Calculated properties

With EAM (force field), we obtain for tetragonal W₅Mo₄ (I4/mmm, no. 139) (at 2.5 GPa) a lowest optical phonon at the zone centre (negative if imaginary) of 113.8 cm⁻¹. Calculations on BaSrCu2P2 (P-3m1) with PET-OMAD-S (machine-learned potential) yield a lowest optical phonon at the zone centre (negative if imaginary) of 82.68 cm⁻¹.